crystal	method	proportion of antisites at 1000 K predicted by a cluster expansion of machine learning interatomic potential energies [%]	chemical ordering energy from a cluster expansion fitted to a machine-learning potential [meV atom⁻¹]
Cu3Au-type TaIr3	PET-MAD, in a cluster expansion on structures that the potential relaxed and DFT didn't	0.0	365